InBiV2O8 (I-4), 1 + 1 superlattice
functional: SevenNet-0+D3(BJ) (machine-learned potential)
Debye temperature from elastic constants: 352.9 K

NaIF6 (R-3, #148)
functional: DFT (r2SCAN)
sodium electric field gradient (Vzz): -0.30 ×10²¹ V/m²
EFG asymmetry (Na): 0.00
unsigned quadrupole coupling constant (QCC) of Na: 0.762 MHz
position of the highest-frequency peak in the sodium NQR spectrum: 0.381 MHz
iodine electric field gradient (Vzz): -0.73 ×10²¹ V/m²
EFG asymmetry (I): 0.00

Pt2Cu3Ga (Pmm2, #25)
functional: DFT (r2SCAN)
density of states at the Fermi level: 0.25 per eV per atom

paraelectric hexagonal yttrium manganite
functional: r2SCAN+U
effective mass of holes in the a–b plane: 0.80 m_0
hole effective mass along c: 8.7 m_0

MgSO4·H2O (C2/c, #15), N substitutional on O, Wyckoff site 8f, x = 0.2, y = 0.48, z = 0.85, optimal growth conditions for forming this defect
functional: r2SCAN with HSE06 band edges
remark: further charges may be stable
formation energy with the Fermi level at midgap: 2.45 eV

tetragonal TiAl(101)/monoclinic La2Si2O7(100)
functional: r2SCAN+rVV10
smallest cross-interface atomic separation: 1.94 angstrom
interfacial dipole: 2.60 eV

FeIr4Cd3 (P4/mmm, #123)
functional: DFT (PBEsol)
C13: 194.3 GPa
C33: 224.5 GPa
C44: 112.6 GPa
maximum local spin moment: 3.110 μ_B
Poisson's ratio νH in the Hill approximation: 0.372
polycrystalline P-wave velocity: 4.241 km/s

V5Ni (Cmmm, #65), keeping the V5Pt lattice
functional: SevenNet-l3i5 (machine-learned potential)
lowest q = 0 optical phonon frequency ν_opt (minus sign if imaginary): -70.69 cm^-1